PET-MAD-S 1.6 (machine-learned potential) run on Al3B4N7 (No. 160) finished: mean atomic volume = 8 Å3/atom
HSE06 + spin-orbit coupling run on SnTi3O7 (No. 11), free carriers (electrons) finished: largest ratio of power factor to scattering time at 300 K = 11 ×10¹⁰ W/(m K² s), largest ratio of power factor to scattering time at 600 K = 22 ×10¹⁰ W/(m K² s), largest ratio of power factor to scattering time at 900 K = 26 ×10¹⁰ W/(m K² s)
HSE06 run on SnCrO4 (No. 119) finished: computed E_g (one spin channel) = 3.55 eV
r2SCAN+rVV10 run on Hg2TeSe (No. 115) finished: N(E_F) including spin-orbit coupling = 0.00 per eV per atom
r²SCAN run on CsLaRu4As4 (P4/mmm) finished: mean atomic volume = 22 Å3/atom
r2SCAN + spin-orbit coupling run on Ba6BiP3 (P21/m) (remark: The undoped crystal's own electrons and holes change the coefficient by 10 μV/K or more up to 10¹⁸ per cm³ at 600 K and up to 10¹⁹ at 900 K, and the second set's often at heavier doping and lower temperature too. Those values hang on the gap, and on giving electrons and holes the same relaxation time. r2SCAN usually makes a gap too narrow. HSE06 gives these bands a gap of 0.78 eV) finished: intrinsic thermopower at 300 K with a scattering rate proportional to the density of states = -293 μV/K, intrinsic thermopower at 600 K with a scattering rate proportional to the density of states = 100 μV/K, intrinsic thermopower at 900 K with a scattering rate proportional to the density of states = 178 μV/K
r²SCAN run on In8Mg3 (No. 12) finished: In 5s electron count per atom (filled states) = 1.3, occupied In 5s band centre relative to E_F = -4.93 eV, In 5p electron count per atom (filled states) = 2.1, occupied In 5p band centre relative to E_F = -3.42 eV
MACE-MPA-0 (machine-learned potential) run on In2ScYN4 (No. 10), neutral Y on the Sc site (Y_Sc), 32-atom cell, chemical potentials of the pure elements finished: E_f = 0.3 eV
r²SCAN run on SmTbY2N4 (P2/m) finished: electron effective mass m_n* (density of states) = 0.52 mₑ, 300 K effective density of conduction-band states N_C = 9.3e+18 cm^-3, splitting between the lowest and second-lowest conduction bands = 0.00 eV, effective mass of holes = 0.50 mₑ, hole DOS effective mass = 1.1 mₑ, 300 K effective density of valence-band states N_V = 2.9e+19 cm^-3
HSE06 run on VNpKBr6 (No. 163) finished: largest sphere-integrated Np moment magnitude = 3.77 Bohr magnetons, largest sphere-integrated V moment magnitude = 2.60 Bohr magnetons
HSE06 run on CdGeP2 chalcopyrite finished: computed electronic band gap = 1.7 eV [measured: band gap = 1.8 eV (0 K)]
PBEsol run on Fe2NiB (Pnma), +4.5% shear strain between [001] and [100] finished: mean nearest-neighbour distance = 2.027 Å, minimum first-shell coordination distance d_min of B = 1.980 Å, longest center-to-vertex distance in the B coordination polyhedron = 2.229 Å
r2SCAN+U run on MgFeF4 (Cmmm) finished: first-order pressure coefficient of the electronic gap = 16.9 meV/GPa, computed band-gap deformation potential dE_g/d ln V = -1.83 eV, computed a_V (lowest direct gap) = 0.73 eV, volume dependence of the magnetic moment, ∂ln m/∂ln V = 0.00, K = 108 GPa
r²SCAN run on La2Au4GeSi3 (P-4m2) finished: enthalpy of formation = -0.7 eV/atom
r2SCAN with HSE06 band edges run on calcium ferrite-type Al2MgO4 (No. 62), F incorporated on the O sublattice (F_O), 4c site at fractional coordinates (0.09, 0.25, 0.57), growth optimized for forming this defect (remark: further charges may be stable) finished: formation energy ΔE_f with the Fermi level at the center of the bandgap = -0.07 eV
r2SCAN+rVV10 run on AlGaAg2Te4(001) slab (No. 82), terminated by a half-occupied layer of AgGa, with 2 Te beneath, from the bulk band edges finished: surface electron affinity = 4.0 eV